Calculated properties

r²SCAN+rVV10 run on BaIrGe (No. 129) (remark: metallic, and in good metals electrons carry most of the heat) finished: K/μ = 1.49, P-wave velocity V_P = 2.85 km s⁻¹, shear wave velocity = 1.70 km s⁻¹, v_m = 1.88 km s⁻¹, θ_D = 184 K, lower limit of lattice thermal conductivity = 0.37 W m-1 K-1